Computed values

compound, symmetry, method, result
Sr2LuIn3O8 (strontium lutetium indium oxide), Pmn21, r2SCAN meta-GGA, cell volume (28 atoms) 377.2 Å³
MgN2Si, R-3m, DFT (PBEsol), "cell volume (hexagonal axes, Z = 3) 101.2 Å³"
Ge2Te5, R-3m, optB86b-vdW, volume of the unit cell (hexagonal axes) 619.1 Å³; number of formula units Z 3; volume per atom 29.48 Å³
Ag3Ge2Si3P6, I-43m, r2SCAN meta-GGA, unit cell volume 1066 Å³; number of formula units Z 4